Calculated properties

CaIr2Ga9 in P6/mmm; r2SCAN meta-GGA; energy above hull (E_hull): 53 meV per atom; atomisation energy per atom: 3.88 eV per atom; DOS(EF): 0.15 per eV per atom; bare electronic specific heat coefficient γ: 4.1 mJ/(mol K²); crystallographic density Dx: 7.96 g cm⁻³; energy of formation including the spin-orbit interaction: -0.388 eV per atom
Sc3SbTe2 in R-3m, element: Te; r2SCAN+rVV10, harmonic; upper edge divided by lower edge of the lowest-frequency gap in the r2SCAN phonon spectrum (set to 1 without a gap): 1.22; zero-point energy (r2SCAN): 27.7 meV per atom; r²SCAN-calculated S_vib at 298 K: 216.0 J/(mol K); average vibrational frequency of Te (r2SCAN): 113 cm⁻¹; mean force constant of Te (r2SCAN): 109 N/m; one-dimensional root-mean-square displacement of tellurium at 0 K from r2SCAN: 0.0367 Å
a-HfO2-Al2O3 (molar ratio 94.7:5.3); r2SCAN+rVV10 (remark: a learned potential made the glass); S_vib(300 K): 2.39 k_B per atom; zero-point vibrational energy (ZPVE): 69.4 meV per atom
amorphous Ni55Hf25Zr20 alloy; r2SCAN meta-GGA (remark: a learned potential made the glass); Fermi-level density of states: 0.75 per eV per atom; unrenormalised electronic heat capacity coefficient: 2.2 ×10⁻⁴ k_B/K per atom
Ag2CdGeSe4 in I-4; r2SCAN+rVV10, harmonic, at constant volume; constant-volume heat capacity at 298 K (r2SCAN, harmonic approximation): 191.2 J/(mol K)
Sr3Ca5Mn7FeO24 in Cm; r2SCAN+U; energy above hull (E_hull): 40 meV per atom; DOS(EF): 0.04 per eV per atom; bare electronic specific heat coefficient γ: 3.6 mJ/(mol K²); crystallographic density Dx: 5.02 g cm⁻³
NiTeS2 in R-3m; PBEsol+DMFT; electronic specific heat coefficient Cel/T: 9.800 mJ/(mol K²)
Li8SnO6 in R-3; r2SCAN meta-GGA; vibrational contribution to the entropy at 50 K: 4 J/(mol K); vibrational contribution to the entropy at 100 K: 32 J/(mol K); vibrational contribution to the entropy at 200 K: 120 J/(mol K); vibrational contribution to the entropy at 298 K: 213 J/(mol K); vibrational contribution to the entropy at 600 K: 430 J/(mol K); vibrational contribution to the entropy at 1000 K: 610 J/(mol K)
Tl5I5Cl in C2/m; r2SCAN+rVV10; energy above hull (E_hull): 73 meV per atom; atomisation energy per atom: 2.53 eV per atom; DOS(EF): 0.34 per eV per atom; bare electronic specific heat coefficient γ: 8.9 mJ/(mol K²); crystallographic density Dx: 6.34 g cm⁻³; energy of formation including the spin-orbit interaction: -0.612 eV per atom
Co2ZnGe2 in Pmma; r2SCAN meta-GGA; energy above hull (E_hull): 67 meV per atom; atomisation energy per atom: 3.76 eV per atom; DOS(EF): 0.33 per eV per atom; bare electronic specific heat coefficient γ: 3.95 mJ/(mol K²); crystallographic density Dx: 8.32 g cm⁻³
Ba8Pt3Au in R-3m; r2SCAN+rVV10; energy above hull (E_hull): 7 meV per atom; atomisation energy per atom: 3.96 eV per atom; DOS(EF): 0.69 per eV per atom; bare electronic specific heat coefficient γ: 19.4 mJ/(mol K²); crystallographic density Dx: 5.73 g cm⁻³; energy of formation including the spin-orbit interaction: -0.595 eV per atom
BaY2F8 in P4/mmm; r2SCAN meta-GGA; vibrational contribution to the entropy at 50 K: 22 J/(mol K); vibrational contribution to the entropy at 100 K: 76 J/(mol K); vibrational contribution to the entropy at 200 K: 191 J/(mol K); vibrational contribution to the entropy at 298 K: 282 J/(mol K); vibrational contribution to the entropy at 600 K: 460 J/(mol K); vibrational contribution to the entropy at 1000 K: 597 J/(mol K)